DFT (PBE) gives AlInN2 in R-3m a volume of the conventional unit cell (hexagonal axes) of 129.6 Å³ and a number of formula units Z of 3.

DFT (PBE) gives hcp niobium in P63/mmc a volume of the conventional unit cell of 37.19 Å³ and a number of atoms in the cell of 2.

DFT (PBEsol) gives Mg2Cd3HgS6 in P3m1 a volume of the conventional unit cell of 288.9 Å³ and a number of formula units Z of 1.

DFT (r2SCAN) predicts that BiTaO2F4 in I-4m2 has a volume of the conventional unit cell (Z = 2) of 219.5 Å³ and a volume per atom of 13.72 Å³.

r2SCAN+rVV10 gives Cs3SmU2S6 in C2/m a volume of the conventional unit cell (Z = 2) of 724.1 Å³.

DFT-LDA predicts that CaNiPdSi2 in I-4m2 has a volume of the conventional unit cell of 156.7 Å³ and a number of formula units Z of 2.

r2SCAN+D4 predicts that CdGa2Ge2Te2Br2 in R-3m has a volume of the conventional unit cell (hexagonal axes, Z = 3) of 768.7 Å³.

r2SCAN+rVV10 predicts that NaCaAcCl6 in P-31c has a volume of the conventional unit cell (18 atoms) of 529.2 Å³.

DFT (PBEsol) predicts that Cd3Hg2S5 in R3m has a volume of the conventional unit cell (hexagonal axes) of 748.8 Å³ and a number of formula units Z of 3.

vdW-DF-cx gives TaNbSe5 in Cmcm a volume of the conventional unit cell (Z = 4) of 1094 Å³.

DFT (r2SCAN) predicts that CaNb2Pt2 in I4/mmm has a volume of the conventional unit cell of 207.2 Å³ and a number of formula units Z of 2.

DFT (r2SCAN) gives RuSi2 in Fm-3m a volume of the conventional unit cell (12 atoms) of 178.8 Å³.

r2SCAN+rVV10 predicts that Ag2HgPbS2Se2 in Fmm2 has a volume of the conventional unit cell (Z = 4) of 852.4 Å³.

MACE-MPA-0 (machine-learned potential) predicts that Ti2TaGe2Si4 in C222 has a volume of the conventional unit cell (Z = 2) of 264.9 Å³.

MACE-MPA-0 (machine-learned potential) predicts that GeCSe4 in Cc has a volume of the conventional unit cell (24 atoms) of 687.3 Å³.

DFT (r2SCAN) gives ScHfAu2 in Fm-3m a volume of the conventional unit cell of 309.9 Å³ and a number of formula units Z of 4.